Task: estimate the r²SCAN result for the (12-1) surface of Sm3IrO7 (Pm) (ending in O over O and O).
Answer: surface energy γ̄ (mean of top and bottom surfaces) 1.14 J/m2 and mean direction-averaged surface stress (tensile positive) 1.4 N/m

Task: estimate the r²SCAN result for the ZrCoGa(10-10) surface (P-62m, #189) (half a layer of Ga termination above Co and, on the other side, half a layer of Ga termination above ZrCoGa).
Answer: surface energy γ̄ (mean of top and bottom surfaces) 2.12 J/m2 and mean direction-averaged surface stress (tensile positive) 1.5 N/m

Q: What does r²SCAN give for the CuMnCrO4(001) surface (Imma, #74) (2 O termination above 2 Cr and, on the other side, Cu termination above Mn2O4)?
A: The surface energy γ̄ (mean of top and bottom surfaces) is 1.20 J/m2 and the mean direction-averaged surface stress (tensile positive) is -0.9 N/m.

Q: What does r2SCAN+rVV10 give for the TeSe2(20-1) surface (C2, #5) (half a layer of Te termination above Se)?
A: The surface energy γ̄ (mean of top and bottom surfaces) is 0.28 J/m2 and the mean direction-averaged surface stress (tensile positive) is 0.2 N/m.

Q: What does r²SCAN give for the (100) surface of Sr6Sc2Al4O15 (C2) (ending in O over O and Al and, on the other side, ending in O over O and SrScO)?
A: The surface energy γ̄ (mean of top and bottom surfaces) is 1.31 J/m2, the position of filled surface states above the valence band edge is 0.97 eV, the bulk CBM minus lowest unoccupied surface-state energy is 0.42 eV and the mean direction-averaged surface stress (tensile positive) is 0.6 N/m.

Task: estimate the r²SCAN result for the Ti2FeNiSb2(01-12) surface (R3m, #160) (2 Ti termination above FeNi and, on the other side, 2 Sb termination above FeNi).
Answer: surface energy γ̄ (mean of top and bottom surfaces) 1.86 J/m2 and mean direction-averaged surface stress (tensile positive) 1.1 N/m

Task: estimate the r²SCAN result for the Cu2HgSnS4(110) surface (I-42m, #121) (HgSnS2 termination above S and, on the other side, Cu2S2 termination above HgSnS2).
Answer: surface energy γ̄ (mean of top and bottom surfaces) 0.45 J/m2 and mean direction-averaged surface stress (tensile positive) 0.5 N/m

Task: estimate the r2SCAN+rVV10 result for the Sc4SbTe3(101) surface (I4/mmm, #139) (ScTe termination above ScTe and ScSb and, on the other side, ScTe termination above ScSb).
Answer: surface energy γ̄ (mean of top and bottom surfaces) 0.78 J/m2 and mean direction-averaged surface stress (tensile positive) 1.0 N/m

Task: estimate the r²SCAN result for the (101) surface of LaAu2GaSn (P4/nmm) (ending in 2 La over AuGa and, on the other side, ending in AuGa over Au).
Answer: surface energy γ̄ (mean of top and bottom surfaces) 1.05 J/m2 and mean direction-averaged surface stress (tensile positive) 0.9 N/m

Q: What does r²SCAN give for the CaPd2Al3(11-20) surface (P6/mmm, #191) (half a layer of Al termination above Al and, on the other side, half a layer of Al termination above Ca3Pd2Al)?
A: The surface energy γ̄ (mean of top and bottom surfaces) is 1.37 J/m2 and the mean direction-averaged surface stress (tensile positive) is 1.2 N/m.

Task: estimate the r2SCAN+rVV10 result for the (10-1) surface of Ca2ScHfBi4 (P2/m) (ending in Bi over CaSc and, on the other side, ending in Bi over CaHf).
Answer: surface energy γ̄ (mean of top and bottom surfaces) 0.65 J/m2 and mean direction-averaged surface stress (tensile positive) 1.1 N/m

Task: estimate the r²SCAN result for the tetragonal Ba2YCu3O6(102) surface (P4/mmm, #123) (O termination above CuO (out of CuO2) and Ba and, on the other side, O (out of CuO2) termination above Y).
Answer: surface energy γ̄ (mean of top and bottom surfaces) 1.06 J/m2 and mean direction-averaged surface stress (tensile positive) 0.5 N/m

Q: What does r²SCAN give for the (101) surface of La2Ni2Zn (Immm) (ending in Zn over La and, on the other side, ending in La over 2 Ni)?
A: The surface energy γ̄ (mean of top and bottom surfaces) is 1.08 J/m2 and the mean direction-averaged surface stress (tensile positive) is 1.2 N/m.

Task: estimate the r²SCAN result for the (001) surface of Ti3Mn2Cu (P4/mmm) (ending in Ti over Mn, Ti and Mn and, on the other side, ending in Cu over Ti).
Answer: surface energy γ̄ (mean of top and bottom surfaces) 1.83 J/m2 and mean direction-averaged surface stress (tensile positive) 3.6 N/m

Q: What does r²SCAN give for the Ta3S5(1-13) surface (P1, #1) (2 S (out of 5 S) termination above 5 Ta and, on the other side, 3 S (out of 5 S) termination above TaS5, pattern: 2 of 2 that end so)?
A: The surface energy γ̄ (mean of top and bottom surfaces) is 1.17 J/m2 and the mean direction-averaged surface stress (tensile positive) is 1.3 N/m.

Task: estimate the r²SCAN result for the SrGa2O4(010) surface (Ama2, #40) (Sr2O2 termination above Ga2O2 and, on the other side, Ga2O2 termination above O).
Answer: surface energy γ̄ (mean of top and bottom surfaces) 1.16 J/m2, position of filled surface states above the valence band edge 0.70 eV and mean direction-averaged surface stress (tensile positive) -0.6 N/m